- AuLuOS (space group Cmme, No. 67): SevenNet-0 (machine-learned potential) unit cell volume 273.4 Å³, number of formula units Z 4
- Ta3W (space group Immm): rev-vdW-DF2 unit cell volume 139.0 Å³, number of formula units Z 2
- WTaSiGe3 (space group C2): DFT-r2SCAN unit cell volume (Z = 2) 184.9 Å³
- Al2W3Ti3C4 (space group P3m1, No. 156): DFT-r2SCAN unit cell volume 146.5 Å³, number of formula units Z 1
- SrGaSi (space group P-6m2): r2SCAN+D3(BJ) unit cell volume 70.39 Å³, number of formula units Z 1
- Mo6NbTa (space group P4/mmm, No. 123): DFT-HSE06 unit cell volume (8 atoms) 127.2 Å³
- Ba3Ge15Si8 (space group Pm-3n, No. 223): DFT-r2SCAN unit cell volume (52 atoms) 1181 Å³
- AlTi4N3 MAX phase: DFT-PBEsol unit cell volume (16 atoms) 177.5 Å³, volume per atom 11.10 Å³
- cadmium uranate (space group Cmmm, No. 65): DFT-r2SCAN unit cell volume 171.0 Å³, number of atoms in the cell 12
- PbHg3Ni (space group R-3m, No. 166): DFT-r2SCAN unit cell volume (hexagonal axes, Z = 3) 352.0 Å³, volume per atom 23.47 Å³
- K2PbSe2O8 (space group R-3m, No. 166): r2SCAN+rVV10 unit cell volume (hexagonal axes) 579.9 Å³, number of atoms in the cell 39, volume per atom 14.87 Å³
- RuTh2B10 (space group Pbam, No. 55): DFT-r2SCAN unit cell volume 275.6 Å³, number of atoms in the cell 26, volume per atom 10.60 Å³
- Be2Na2O3 (space group P2_1/c, No. 14): DFT-r2SCAN unit cell volume (14 atoms) 124.8 Å³
- Sn5Se3Te2 (space group R-3m, No. 166): MACE-MPA-0 (machine-learned potential) unit cell volume (hexagonal axes) 886.9 Å³, number of formula units Z 3
- tellurium-I: revPBE unit cell volume (3 atoms) 109.8 Å³
- ScRbGeBr3Cl3 (space group P1, No. 1): PET-MAD-S 1.6 (machine-learned potential) unit cell volume (Z = 1) 306.4 Å³, volume per atom 34.05 Å³
- PtCoW2 (space group Pmm2, No. 25): SevenNet-l3i5 (machine-learned potential) unit cell volume 58.30 Å³, number of atoms in the cell 4
- Ni4ScMg (space group F-43m, No. 216): r2SCAN+rVV10 unit cell volume (24 atoms) 309.6 Å³
- AlGaB2N4 (space group P3m1, No. 156): DFT-PBEsol unit cell volume 67.05 Å³, number of formula units Z 1
- Zn3STe2 (space group C222, No. 21): DFT-r2SCAN unit cell volume 276.9 Å³, number of atoms in the cell 12, volume per atom 23.08 Å³
- BiLaTe (space group Pnma, No. 62): r2SCAN+rVV10 unit cell volume 392.8 Å³, number of atoms in the cell 12
- InRhPu (space group P-62m, No. 189): DFT-PBEsol (remark: not the ground state) unit cell volume (Z = 3) 185.4 Å³, volume per atom 20.60 Å³
- murdochite-type MnNi6O8: r2SCAN+U unit cell volume 579.0 Å³, number of atoms in the cell 60, volume per atom 9.650 Å³
- Al2Te3 (space group C2/m): r2SCAN+rVV10 unit cell volume 665.0 Å³, number of atoms in the cell 20